## TiGeO4 (space group Cmmm)
DFT (PBE) results
conventional cell volume: 123.7 Å³
number of formula units Z: 2

## monoclinic CsGe6Nb24Te24 (space group P2/m, No. 10)
r²SCAN+rVV10 results
unit cell volume (Z = 1): 1483 Å³
volume per atom: 26.96 Å³

## orthorhombic ZrNb2Mo (space group Cmmm, No. 65)
DFT (PBEsol) results
unit cell volume: 143.4 Å³
number of atoms in the cell: 8
volume per atom: 17.93 Å³

## cubic YCr2Ga (space group Fm-3m, No. 225)
r²SCAN+rVV10 results
conventional cell volume: 288.3 Å³
number of atoms in the cell: 16

## rhombohedral ordered ZnSe0.8Te0.2 (space group R3m, No. 160)
r²SCAN-L results
cell volume V (hexagonal axes, 30 atoms): 720.4 Å³

## MgHg2Se3 (space group P-3m1)
DFT (PBEsol) results
conventional cell volume: 133.5 Å³
number of atoms in the cell: 6

## tetragonal Sr2SO (space group P4/mmm, No. 123)
DFT (PBEsol) results
cell volume: 89.20 Å³
number of formula units Z: 1

## TlTcO4 (space group I41/a)
r2SCAN meta-GGA results
unit cell volume: 430.1 Å³
number of formula units Z: 4
volume per atom: 17.92 Å³

## orthorhombic TiW2NbO8 (space group Pmmm, No. 47)
DFT (PBE) results
volume of the conventional unit cell (12 atoms): 136.7 Å³

## monoclinic Ge5Sn3 (space group Pm, No. 6)
DFT (PBEsol) results
cell volume V: 216.2 Å³
number of formula units Z: 1

## hexagonal GaB5N4P2 (space group P-6m2, No. 187)
GFN1-xTB (tight binding) results
unit cell volume (12 atoms): 152.1 Å³

## monoclinic ordered In0.4Ga0.6P (space group C2, No. 5)
SevenNet-l3i5 (machine-learned potential) results
volume of the unit cell: 458.9 Å³
number of atoms in the cell: 20

## orthorhombic Ru3CuAl6 (space group Amm2, No. 38)
DFT (PBEsol) results
conventional cell volume (20 atoms): 270.1 Å³

## triclinic NaSeO4 (space group P-1, No. 2)
MACE-MPA-0 (machine-learned potential) results
unit cell volume (12 atoms): 182.0 Å³
volume per atom: 15.16 Å³

## tetragonal TiTaNbN3 (space group I4mm, No. 107)
SevenNet-l3i5 (machine-learned potential) results
unit cell volume: 126.0 Å³
number of formula units Z: 2

## Ga6Te5Se (space group Cm)
r²SCAN+D3(BJ) results
unit cell volume (24 atoms): 707.9 Å³